Within r2SCAN meta-GGA, WNiCuAl in F4̄3m is found to have a conventional cell volume (16 atoms) of 207.3 Å³ and a volume per atom of 12.96 Å³.